DFT results

According to r²SCAN, triclinic Ca2ZrTiGe2O10 (P-1, no. 2) has a net magnetic moment of 0.00 μB per formula unit.

According to HSE06, half-Heusler ScPtSb (F-43m) has a magnetic moment of 0.00 μB per formula unit.

At the r²SCAN level, Mg2PtSi (P63/mmc) shows a net magnetic moment of 0.00 μB per formula unit.

At the r2SCAN+rVV10 level, zinc-blende ZnS (F-43m) shows a total magnetic moment per formula unit of 0.00 μB.

At the r²SCAN level, orthorhombic NaHg (Cmcm, no. 63) shows a net magnetic moment of 0.00 μB/formula unit.

At the r²SCAN level, orthorhombic KB3C (Pnma, no. 62) shows a net magnetic moment of 0.00 μB per formula unit.

At the r²SCAN level, monoclinic Ba2GaSnN (P2_1/m, no. 11) shows a total spin moment per formula unit of 0.00 μB.

According to PBE, cubic Mo4Cr2B (Fd-3m, no. 227) has a magnetic moment of 0.00 μB/formula unit.